Q: What does DFT (r2SCAN) give for monoclinic Al6CoFe5 [P2/m]?
A: The elastic modulus c46 is 18.5 GPa.